We ran r²SCAN on CaNiH3 (Pm-3m) and found that its reflectance difference between polarizations at 633 nm is 0 points, its mean imaginary relative permittivity ε″ due to interband transitions in the 800–2500 nm range is 5.4, its volume-normalized absorption cross-section of a small spherical particle in water, averaged over λ = 700–1350 nm is 30.2 μm² per μm³ and its volume-normalized absorption cross-section of a small spherical particle in water, averaged over λ = 400–700 nm is 23.9 μm² per μm³.